DFT results

DFT-HSE06 run on ZnSe3O9 in Cc finished: calculated E_gap = 4.8 eV
DFT-HSE06 run on InSb2Te4 in Cmcm finished: calculated E_gap = 0.0 eV